We ran r²SCAN on PtPdBa3 (C2/m, monoclinic) and found that its cell volume (20 atoms) is 775.8 Å³ and its volume per atom is 38.79 Å³.

When AlBa2AsSe5 (Pnma, orthorhombic) is calculated with r²SCAN+rVV10, the cell volume V is 1054 Å³ and the number of formula units Z is 4.

When ordered KCl0.75Br0.25 (Pmmm, orthorhombic) is calculated with LDA, the volume of the unit cell is 201.5 Å³, the number of atoms in the cell is 8 and the volume per atom is 25.19 Å³.

We ran SevenNet-l3i5 (machine-learned potential) on ZrTi4Co (P4/mmm) and found that its unit cell volume is 103.9 Å³ and its number of formula units Z is 1.

When In3GaAsP3 (R3m) is calculated with BLYP, the unit cell volume (hexagonal axes, 24 atoms) is 657.3 Å³ and the volume per atom is 27.39 Å³.

We ran GGA-PBE on AlScY2O6 (P4/mmm, tetragonal) and found that its cell volume V is 116.4 Å³ and its number of formula units Z is 1.

When RuNbTa2 (P4/mmm, tetragonal) is calculated with PET-OMAD-S (machine-learned potential), the volume of the conventional unit cell (Z = 1) is 65.50 Å³.

We ran GGA-PBEsol on HfNb2Pb3O9 (P-3m1, trigonal) and found that its volume of the unit cell (15 atoms) is 201.6 Å³.